- Ce₂CuRh₅B₂ (I4/mmm, no. 139): MACE-MPA-0 (machine-learned potential) unit cell volume (Z = 2) 300.2 Å³
- BaIn₂TeSe₃ (C2, no. 5): r2SCAN+SOC volume of the conventional unit cell 470.9 Å³, number of formula units Z 2, volume per atom 33.64 Å³
- ordered Nb₀.₈₇₅Ta₀.₁₂₅ (I4/mmm, no. 139): r2SCAN unit cell volume 288.4 Å³, number of atoms in the cell 16
- L12 Pt₃Ge (Pm3̄m, no. 221): rev-vdW-DF2 volume of the unit cell 62.31 Å³, number of atoms in the cell 4